Q: What does r²SCAN give for Na$_{3}$Pt$_{4}$Ge$_{4}$ [I$\bar{4}$3m, No. 217]?
A: The cell volume V is 445.5 Å³, the number of formula units Z is 2 and the volume per atom is 20.25 Å³.

Q: What does HSEsol give for MgCuP [Pnma]?
A: The conventional cell volume (12 atoms) is 174.1 Å³.

Q: What does r²SCAN give for LaPtNiGa [R3m, No. 160]?
A: The conventional cell volume (hexagonal axes, Z = 3) is 237.0 Å³.

Q: What does PET-OMat-S (machine-learned potential) give for ZrV3Mo2Ge4 [Amm2]?
A: The cell volume is 311.3 Å³ and the number of atoms in the cell is 20.

Q: What does r2SCAN+SOC give for Rb$_{2}$LiBi [Cmcm, No. 63]?
A: The volume of the unit cell is 665.6 Å³, the number of formula units Z is 4 and the volume per atom is 41.60 Å³.

Q: What does PBE give for Ti$_{2}$HgN$_{2}$ [P4mm, No. 99]?
A: The unit cell volume is 86.21 Å³ and the number of atoms in the cell is 5.

Task: estimate the r²SCAN result for Mn3Co4Ge [I4/mmm].
Answer: cell volume V (Z = 2) 183.8 Å³

Task: estimate the rVV10 result for C$_{7}$H$_{6}$N$_{2}$ [P2$_{1}$, No. 4].
Answer: conventional cell volume 279.2 Å³ and number of formula units Z 2

Q: What does r²SCAN give for ordered Hf$_{2}$Te$_{0.5}$S$_{0.5}$ [Amm2, No. 38]?
A: The conventional cell volume is 256.2 Å³, the number of atoms in the cell is 12 and the volume per atom is 21.35 Å³.

Task: estimate the PBEsol result for AuI [P4$_{2}$/ncm, No. 138].
Answer: cell volume (Z = 4) 250.7 Å³

Task: estimate the HSEsol result for CsAuHfS$_{3}$ [Cmcm, No. 63].
Answer: unit-cell volume (24 atoms) 583.9 Å³

Task: estimate the r²SCAN result for Rb$_{3}$Cu$_{2}$F$_{7}$ [I4/mmm, No. 139].
Answer: cell volume V 367.9 Å³, number of formula units Z 2 and volume per atom 15.33 Å³

Task: estimate the r2SCAN+rVV10 result for AgOsOCl$_{4}$ [P$\bar{1}$, No. 2].
Answer: cell volume V (14 atoms) 306.2 Å³

Task: estimate the r²SCAN result for Ba$_{2}$SrReO$_{6}$ [R$\bar{3}$, No. 148].
Answer: volume of the unit cell (hexagonal axes, Z = 3) 470.7 Å³

Task: estimate the SevenNet-l3i5 (machine-learned potential) result for MgH4O2I2 [C2/m].
Answer: unit cell volume (18 atoms) 355.5 Å³

Q: What does PBE+U give for Li$_{4}$V$_{3}$Co$_{3}$O$_{12}$ [F222, No. 22]?
A: The volume of the unit cell (88 atoms) is 845.7 Å³.